Calculated properties

- amorphous germanium-sulfur (32 at.% Ge and 68 at.% S): r2SCAN+rVV10 (remark: a learned potential made the glass) optical relative permittivity ε_opt 4.19, static permittivity εs 5.93